DFT results

According to r2SCAN, zinc oxide in No. 180 has a magnetic moment of 0.00 μB per formula unit. According to r²SCAN+rVV10, CaCdAsF in P4/nmm has a net moment per formula unit of 0.00 μB.